We ran r2SCAN+rVV10 on a LaCuBi2(111) slab (space group P4/nmm) and found that its work function φ is 3.89 eV.
We ran r2SCAN on a SrRuO3(110) slab (space group C2221) (outermost layer Sr, subsurface O) and found that its work function φ is 3.06 eV. In the lab, SrRuO3 (perovskite, Pnma) shows a work function of 5.2 eV.
We ran r2SCAN on a Mg2MnPd6(301) slab (space group P42/mnm) and found that its work function φ is 4.45 eV.
When a Ta4BeAl(112) slab (space group P4/mcc) is calculated with r2SCAN, the work function φ is 4.10 eV.
When a VPt4Pd2(001) slab (space group C2/m) (12.2 Å thick film) is calculated with PBEsol, the work function φ is 5.25 eV.
We ran r2SCAN on the (110) surface of Mn5Sn7 (space group I4mm) and found that its work function φ is 4.48 eV.
When a Zr4AlAs(101) slab (space group P4/mcc) (6.3 Å thick film) is calculated with r2SCAN, the work function φ is 3.51 eV.
When a Ba7Ga4Sb9(010) slab (space group Pmmn) (outermost layer Ba, subsurface Sb and 2 Sb) is calculated with r2SCAN+rVV10, the work function φ is 2.67 eV.
When the (113) surface of La2Pd5Si2 (space group P4/mmm) is calculated with r2SCAN, the work function φ is 3.68 eV.
When a BaAu3Cd2(301) slab (space group Pnma) is calculated with r2SCAN, the work function φ is 3.27 eV.
We ran PBEsol on a BaPdZn2(001) slab (space group Cmcm) (3.8 Å thick film) and found that its work function φ is 3.51 eV.
When an Au2Ag3Zn6(100) slab (space group C2/m) (12.5 Å thick film) is calculated with v2-sregTM (remark: doubtful), the work function φ is 4.42 eV.
When a half-Heusler YbPdBi(100) slab (outermost layer a half-occupied layer of Pd, subsurface YbBi) is calculated with r2SCAN+rVV10, the work function φ is 4.15 eV.
We ran r2SCAN on a ScTi9N9(001) slab (space group P-1) (outermost layer a half-occupied layer of N, subsurface 2 Ti) and found that its work function φ is 3.57 eV.
We ran r2SCAN+rVV10 on a Ba5Bi3(0001) slab (space group P63/mcm) and found that its work function φ is 1.66 eV.
When the (100) surface of CaAuGa (space group Pnma) (ending in Ga over Au) is calculated with r2SCAN, the work function φ is 4.28 eV.
We ran PBEsol on a (100) film of RuRh8 (about 8 Å thick ({110} on the underlying cubic axes), with Ni for the outermost Rh) and found that its work function φ is 4.75 eV.
We ran r2SCAN on a RuSbAs(011) slab (space group Pmn21) (outermost layer a half-occupied layer of Sb, subsurface Sb and Ru) and found that its work function φ is 4.35 eV.
When a Zr2TaGe2(100) slab (space group P4/mbm) (6.9 Å thick film) is calculated with PBEsol, the work function φ is 3.83 eV.
We ran r2SCAN on a Hf2CuAu(100) slab (space group P4mm) (outermost layer a half-occupied layer of HfCu, subsurface HfAu) and found that its work function φ is 3.50 eV.
We ran LDA on an ErTiGe(100) slab (space group P4/nmm) (4.0 Å thick film) and found that its work function φ is 3.04 eV.
We ran r2SCAN on a MnFe5(110) slab (space group P4/mmm) and found that its work function φ is 4.61 eV.
When an Y7Pd2S2(010) slab (space group Imm2) (14.9 Å thick film) is calculated with PBEsol, the work function φ is 3.74 eV.
When a Fe5Co2(10-14) slab (space group R-3m) is calculated with r2SCAN, the work function φ is 4.12 eV.
When an YPd2Ge2(001) slab (space group I4/mmm) (outermost layer Ge, subsurface 2 Pd) is calculated with r2SCAN, the work function φ is 4.47 eV.
When the (21-30) surface of Nb7Ru6B8 (space group P6/m) (ending in Nb (out of Nb3B2) over Ru, half a plane of Nb4B4, B, Ru, Ru, Nb2B2 (out of Nb3B2) and Ru) is calculated with r2SCAN, the work function φ is 3.99 eV.
When a NiAgCu4Al2(11-20) slab (space group R3m) (10.3 Å thick film) is calculated with HSE06, the work function φ is 4.67 eV.
We ran r2SCAN on the (10-10) surface of Zr3C2S (space group P63/mmc) (ending in 0.5 S (out of ZrS) over Zr (out of ZrC), C (out of ZrC), ZrS0.5 (out of ZrS) and ZrC) and found that its work function φ is 3.44 eV.
We ran rVV10 on a sheet of V2S (space group P4/nmm) (3 layers) and found that its work function φ is 4.51 eV.
We ran r2SCAN on a CuGeSiP3(100) slab (space group Cm) (outermost layer SiP, subsurface CuP) and found that its work function φ is 5.08 eV.
When a PtNi4Cu4(100) slab (space group I4/mmm) (3.8 Å thick film) is calculated with HSE06 (remark: doubtful), the work function φ is 4.27 eV.
We ran PBEsol on the (001) surface of ScTiAs (space group P4/nmm) and found that its work function φ is 2.51 eV.